Computed values

[r²SCAN+rVV10] tetragonal Cu2InAlTe4 (space group I-4): mean on site force constant (Cu) = 66 N/m, mean on site force constant (In) = 119 N/m, mean on site force constant (Al) = 131 N/m, mean on site force constant (Te) = 128 N/m
[DFT (r2SCAN)] monoclinic Bi7O5F11 (space group C2): mean on site force constant (Bi) = 204 N/m, mean on site force constant (O) = 179 N/m, mean on site force constant (F) = 63 N/m
[r²SCAN+U] cubic barium ferroniobate (Ba2FeNbO6) (space group Fm-3m): mean on site force constant (Ba) = 122 N/m, mean on site force constant (Fe) = 189 N/m, mean on site force constant (Nb) = 419 N/m, mean on site force constant (O) = 160 N/m
[r²SCAN+rVV10] tetragonal barium tin tetrafluoride (BaSnF4) (space group P4/nmm): mean on site force constant (Ba) = 104 N/m, mean on site force constant (Sn) = 176 N/m, mean on site force constant (F) = 75 N/m